Calculated properties

With AM05, we obtain for MnCdSe2 in R-3m (remark: doubtful: it includes the strain energy of another functional's geometry) a formation energy of -0.25 eV per atom.
With LAK, we obtain for In₂Y₃N₅ in No. 71 (remark: doubtful: it includes the strain energy of another functional's geometry) a formation energy of -1.10 eV per atom.
With r²SCAN, we obtain for AlNi₅Sc₁₂ in No. 71 a formation energy of -0.35 eV per atom.
Calculations on LiBC in No. 194 with MACE-MPA-0 (machine-learned potential) yield a formation energy of -0.42 eV per atom.
With HSE, we obtain for B₄N₃P in No. 38 (remark: doubtful: it includes the strain energy of another functional's geometry) a formation energy of -0.60 eV per atom.
With r2SCAN+rVV10, we obtain for AuGe₂As₃ in No. 9 a formation energy of 0.02 eV per atom.
With r²SCAN, we obtain for NaAuSe2 in P21/c a formation energy of -0.61 eV per atom.
Calculations on ordered Mo₂In₀.₅Al₀.₅C in No. 187 with SOGGA yield a formation energy of -0.15 eV per atom.
Calculations on In₅PtPdSr in No. 44 with r²SCAN yield a formation energy of -0.59 eV per atom.
With GGA-PBEsol, we obtain for InCu₂U₂ in No. 127 (remark: not the ground state) a formation energy of 0.35 eV per atom.
With r²SCAN, we obtain for GaRhTi₂ in No. 123 a formation energy of -0.63 eV per atom.
With rVV10+SOC, we obtain for PoAl2S4 in I4/m a formation energy of -0.95 eV per atom.